Pd2CoSn (F-43m) | BEEF-vdW | volume of the conventional unit cell (Z = 4) 254.6 Å³